Task: estimate the DFT-r2SCAN result for CuPtS2 in Pmna.
Answer: mean atoms-in-molecules (AIM) basin volume for Cu 13.2 Å^3, mean atoms-in-molecules (AIM) basin volume for Pt 21.7 Å^3 and mean atoms-in-molecules (AIM) basin volume for S 19.1 Å^3

Q: What does DFT-r2SCAN give for AsB2Mn5 in I4/mcm?
A: The mean atoms-in-molecules (AIM) basin volume for Mn is 10.2 Å^3, the mean atoms-in-molecules (AIM) basin volume for B is 8.8 Å^3 and the mean atoms-in-molecules (AIM) basin volume for As is 16.7 Å^3.